HSE06 predicts that 2H-molybdenum ditelluride (+1.5% (11-20) biaxial strain) (remark: doubtful) has a mean electron effective mass of 0.51 electron masses.
r2SCAN gives Pb4GeS4Se (R3m, rhombohedral) (in the Sn4GeS4Se lattice) a calculated smallest direct gap of 0.452 eV.
r2SCAN+rVV10 gives the Al-terminated Ti2AlC(0001)/Ta(110) interface a work of separation of 4.16 J/m², a work of adhesion (at most twice the metal's surface energy) of 4.16 J/m², a contact angle of 63.0 degrees and a spacing of 2.27 Å.
SevenNet-l3i5+D3(BJ) (machine-learned potential) predicts that In4HgAs4Te (R3m, rhombohedral) has a lowest optical phonon at the zone centre (negative if imaginary) of 13.97 cm⁻¹.
r2SCAN gives a randomly mixed alloy of RuxCr1−xSi (x = 0.25) (P2_13, cubic) a mean sizes of spin moments in atomic spheres (Cr) of 1.66 μB.
r2SCAN+rVV10 gives ReRb2Br4F2 (C2/m, monoclinic) a field gradient Vzz (Rb) of -2.43 ×10²¹ V/m², a field gradient's asymmetry (Rb) of 0.84, a quadrupole coupling size (Rb) of 7.86 MHz, a highest NQR line (Rb) of 4.37 MHz, a field gradient Vzz (Re) of -24.1 ×10²¹ V/m² and a field gradient's asymmetry (Re) of 0.03.
r2SCAN predicts that ZrBa2S2Te2 (I4/mmm, tetragonal) (uniaxially strained by +3% along [001]) has a volume of 33 Å³ per atom.
r2SCAN gives Rh4SrB4 (P4_2/n, tetragonal) a mean interband ε2 from 800 to 2500 nm of 19.
r2SCAN+U gives Mn4NiO8 (C2/m, monoclinic) (at 300 kelvin) a median free path (heat carriers) of 42 nm, a median speed (heat carriers) of 4.1 km/s and a median lifetime (heat carriers) of 10 ps.
B3LYP predicts that calcite-type zinc carbonate has a calculated least direct gap of 6.93 eV.
r2SCAN gives Y2Ga3Al (Fmmm) a unscreened plasma energy of free electrons of 4.33 eV, a least unscreened plasma energy over polarisations of 3.78 eV, a lowest plasmon of 13.97 eV, a sunlight absorbed by an opaque piece of 50 %, a daylight through a 10 nm film of 30 % and a width of hyperbolic range of 0.00 eV.
r2SCAN predicts that AuMgY (P-62m, hexagonal) has a field gradient Vzz (Y) of 2.85 ×10²¹ V/m², a field gradient's asymmetry (Y) of 0.58, a field gradient Vzz (Mg) of -0.27 ×10²¹ V/m², a field gradient's asymmetry (Mg) of 0.77, a quadrupole coupling size (Mg) of 1.32 MHz and a highest NQR line (Mg) of 0.361 MHz.
r2SCAN+U+rVV10 gives NiZrF7 (P21/c) a density of 4.39 g/cm³ and an energy above competing phases of 39 meV/atom.
RPBE gives the (001) surface of NdCo2Ge2 (I4/mmm) (remark: on the Nd side of (001), with the saddle 0.42 eV below the gas) a barrier to splitting gaseous CO2 in RPBE of 0.00 eV.
r2SCAN+rVV10 predicts that SnAuAg2Se4 (I-42m, tetragonal) has a states at Fermi level with spin-orbit coupling of 0.58 per eV per atom.
PBEsol predicts that a neutral sulfur self-interstitial (S_i) in IrKS2 (R-3m, rhombohedral) (vs. pure elements, 28 atoms/cell) has a formation energy of 1.8 eV.